[r²SCAN+rVV10] Ba2Nb2O7 [Pnma]: cell volume V = 640.2 Å³, number of atoms in the cell = 44
[DFT (PBEsol)] Cs2Co2PtTe6 [P21/c]: cell volume V = 680.7 Å³, number of atoms in the cell = 22
[DFT (PBE)] In2F [P-3m1]: volume of the conventional unit cell (Z = 1) = 65.40 Å³, volume per atom = 21.80 Å³
[PET-OMat-S (machine-learned potential)] Zr10Pb7 [P-31m]: conventional cell volume = 405.6 Å³, number of formula units Z = 1